Calculated properties

compound & symmetry & case & functional & Seebeck coefficient at 300 K and a carrier concentration of 1e+18 cm⁻³ [μV/K] & Seebeck coefficient at 300 K and a carrier concentration of 1e+19 cm⁻³ [μV/K] & Seebeck coefficient at 300 K and a carrier concentration of 1e+20 cm⁻³ [μV/K] & Seebeck coefficient at 300 K and a carrier concentration of 1e+21 cm⁻³ [μV/K] \\
\hline
PdSSn & #29 & conduction-band electrons & HSE06 + spin-orbit coupling & -407 & -226 & -99 & -31 \\